Calculated properties

BaDyO<sub>6</sub>I (P312) by SCAN+rVV10 → cell volume (Z = 1) 149.5 Å³
PbCdCl4 (C2/m) by r2SCAN+rVV10 → cell volume V 326.6 Å³, number of atoms in the cell 12
K4ZnAs2 (R-3m) by r2SCAN+rVV10 → unit cell volume (hexagonal axes) 748.6 Å³, number of formula units Z 3
Ti8GaC4 (I4/m) by r²SCAN → unit-cell volume 346.3 Å³, number of atoms in the cell 26
BaPd<sub>2</sub>Ga<sub>2</sub> (P4/nmm) by r²SCAN → unit cell volume (10 atoms) 212.7 Å³, volume per atom 21.27 Å³
In<sub>6</sub>N<sub>2</sub>P<sub>3</sub>As (P3m1) by WC → cell volume (12 atoms) 267.0 Å³, volume per atom 22.25 Å³
CsAg2TcBr8 (P-1) by r2SCAN+rVV10 → volume of the conventional unit cell 376.8 Å³, number of atoms in the cell 12, volume per atom 31.40 Å³
SrIn2Sn2 (R-3m) by r²SCAN → unit-cell volume (hexagonal axes) 449.7 Å³, number of atoms in the cell 15